Calculated properties

We ran r²SCAN+rVV10 on K2ZnSbH (space group No. 11) and found that its theoretical E_gap is 2.0 eV.
When AlCrS3 (space group No. 62) is calculated with DFT-r2SCAN, the average on-site force constant of Al is 215 N/m, the average on-site force constant of Cr is 189 N/m and the average on-site force constant of S is 159 N/m.
When CsEr2Ag3Te5 (space group No. 63) is calculated with r²SCAN+rVV10, the elastic constant C11 is 74.0 GPa, the elastic constant C12 is 35.8 GPa, the elastic constant C13 is 17.6 GPa, the elastic constant C22 is 60.1 GPa, the elastic constant C23 is 20.7 GPa and the elastic constant C33 is 74.5 GPa.
When calcium astatide (CaAt2) (space group No. 164) (+3% (0001) biaxial strain, out-of-plane dimension fixed) is calculated with DFT-PBEsol, the theoretical direct band gap is 2.770 eV.
We ran AM05 on Co2O (space group No. 58) and found that its near-Fermi-level density of states (DOS, window half-width ≈ 0.4 eV) is 1.155 states/eV per atom, its near-E_F spin polarization is -79.54 % and its maximum atom-resolved spin moment is 1.907 μ_B.
When a-Si32.2Ca1.7O66.1 is calculated with r²SCAN+rVV10 (remark: a learned potential made the glass; this method failed its lab check; its conductivities tend to be low), the Allen–Feldman thermal conductivity κ_AF at T = 100 K is 0.482 W/(m K), the Allen–Feldman thermal conductivity κ_AF at T = 150 K is 0.668 W/(m K), the Allen–Feldman thermal conductivity κ_AF at T = 200 K is 0.798 W/(m K), the Allen–Feldman thermal conductivity κ_AF at T = 250 K is 0.892 W/(m K), the Allen–Feldman thermal conductivity κ_AF at T = 400 K is 1.06 W/(m K) and the Allen–Feldman thermal conductivity κ_AF at T = 500 K is 1.12 W/(m K).
When RhHf2N2 (space group No. 139) is calculated with PBEsol with spin–orbit coupling, the ħω_p is 5.3 eV, the square root of the mean-square Fermi velocity is 0.69 ×10⁶ m/s, the Allen–Dynes logarithmically averaged phonon energy is 19 meV, the Allen–Dynes root-mean-square phonon frequency ω_2 is 30 meV, the electron-phonon coupling constant λ times mean square phonon energy is 310 meV² and the phonon energy ħω where cumulative λ(ω) reaches λ/2 is 16 meV.
We ran DFT-r2SCAN on InAl2As3 (space group Imm2) (at 1 GPa) and found that its min. optical phonon freq. at Γ (imag. as negative) is 70.43 1/cm, its mean κ_lat (T = 300 K) is 27.11 W/(m K) and its mean phonon thermal conductivity κ_ph at 300 K, excluding phonon-isotope scattering is 27.18 W/(m K).
When Ba2Rh2In3 (space group No. 12) is calculated with DFT-r2SCAN, the ε_1 at 633 nm is 0.12 and the imaginary part of the dielectric constant at a wavelength of 633 nm is 14.
When the (v_N + Hf_Si) complex in beta-trisilicon tetranitride (space group No. 176) is calculated with DFT-r2SCAN, the E(3+/1+) - E_VBM is -0.36 eV, the E(1+/0) - E_VBM is 1.54 eV, the E(0/1-) - E_VBM is 2.41 eV, the E(1-/2-) - E_VBM is 4.18 eV and the E(2-/3-) - E_VBM is 4.84 eV.
When NaLa2TaS5O (space group No. 1) is calculated with DFT-r2SCAN, the static k value is 24.
When CaMg2As2 (space group P-3m1) (at 600 K) is calculated with DFT-r2SCAN, the ω at 50% κ_ph accumulation is 80 1/cm and the ω at 90% κ_ph accumulation is 140 1/cm.
We ran r²SCAN+rVV10 on Ir(001) on Sc2O3(110) (bixbyite structure) (remark: this method failed a lab check: a work of adhesion's change between two substrates) and found that its separation work is 1.73 J m-2, its adhesion work (no more than twice the surface energy of the metal) is 1.73 J m-2 and its contact angle θ is 121 °.
When the neutral S_Te defect (next to 4 Cd) in PbCd5S3Te3 (space group No. 8) (36-atom simulation cell) is calculated with DFT-HSE06, the average outward breathing displacement of the defect's nearest neighbours is -0.233 angstrom and the maximum change in position of a host atom is 0.273 angstrom.
We ran r²SCAN+rVV10 on AgMg(110) on ScN(001) (rock salt structure) (remark: this method failed its lab check) and found that its separation work is 1.02 J m-2, its adhesion work (no more than twice the surface energy of the metal) is 1.02 J m-2 and its contact angle θ is 94 °.
When AuSbSe (space group No. 12) (6 GPa) is calculated with MACE-MPA-0 (machine-learned potential), the atomic volume is 24 Å³/atom.
We ran DFT-r2SCAN on Heusler Co2VSi and found that its E_f is -0.5 eV/atom.
We ran r²SCAN+SOC on L12 FePd3 and found that its near-Fermi-level density of states (DOS, window half-width ≈ 0.2 eV) is 0.644 states/eV per atom, its maximum atom-resolved spin moment is 3.505 μ_B and its largest magnitude of the atomic orbital moment μ_L is 0.061 μ_B. As measured, FePd3 (Pm-3m) has an ordered moment of 3 μB (Cu3Au (L1_2) type, ordered, for Fe, extrapolated to 0 K, neutron diffraction and magnetization).
When SrAg6F8 (space group No. 148) is calculated with DFT-r2SCAN, the elastic constant C11 is 71.7 GPa, the elastic constant C12 is 57.9 GPa, the elastic constant C13 is 59.3 GPa, the elastic constant C33 is 61.3 GPa, the elastic constant C44 is 17.2 GPa and the elastic constant C14 is -3.8 GPa.
When a-Si17.7B12.9P4.2O65.2 is calculated with r²SCAN+rVV10 (remark: a learned potential made the glass), the electronic dielectric constant ε_el is 2.18 and the static dielectric constant is 3.88.
When LiCaSnN (space group I4mm) is calculated with DFT-r2SCAN, the theoretical E_gap is 0.0 eV.
When vanadium on the Zn site in ZnGa4As4S (space group No. 160) is calculated with r²SCAN with HSE06 band edges, the zero-phonon line for electron capture in charge state +1 is 1.05 eV, the Franck–Condon relaxation energy on electron trapping by the +1 charge state is 0.28 eV, the mean phonon energy E_ph for capture of an electron by the +1 charge state is 28 meV, the lower bound to the Huang-Rhys S factor for electron capture at a centre in charge state +1 is 10.2, the classical electron capture barrier for charge state +1 is 0.51 eV and the PL peak position for radiative electron capture by the +1 charge state is 0.76 eV.
We ran DFT-r2SCAN on Sr2Ag4GaSn3 (space group No. 115) and found that its product of resistivity and electron mean free path along the least favourable axis is 21.0 ×10⁻¹⁶ Ω m².
When Sr2CaSn8 (space group No. 12) is calculated with DFT-r2SCAN, the product of resistivity and electron mean free path along the least favourable axis is 40.5 ×10⁻¹⁶ Ω m².